Computed values

## CaCoSi2O6 in C2/c
PET-OMat-S (machine-learned potential) results
cell volume V (Z = 4): 460.0 Å³

## Cs3PaPu2Te6 in C2/m
r2SCAN+rVV10 results
unit cell volume (Z = 2): 981.4 Å³